DFT results

[MACE-MPA-0 (machine-learned potential)] HfMn3Mg8 [#156]: unit cell volume (12 atoms) = 255.5 Å³
[MACE-MPA-0 (machine-learned potential)] PbZnSe2 [P4/mmm]: conventional cell volume = 100.2 Å³, number of formula units Z = 1, volume per atom = 25.04 Å³